DFT results

formula, space group, case, theory, remark, result
beryllium substituted for germanium or silicon at the interface of Si0.75Ge0.25 grown on Si(001), -, areal density 1.69 × 10¹⁴ cm⁻², DFT-r2SCAN, the alloy is an ordered stand-in, "E(Si site, 2nd Si0.75Ge0.25 atomic layer) − E(main interface site) 0.00 eV; energy difference ΔE (Ge site in the bulk-like region of Si0.75Ge0.25 minus main interfacial site) 0.03 eV; energy difference ΔE (Si site in the bulk-like region of Si0.75Ge0.25 minus main interfacial site) -0.05 eV"
ordered Hf0.25Ti0.75O2, P-1, -, DFT-HSE06, -, calculated electronic band gap 4.8 eV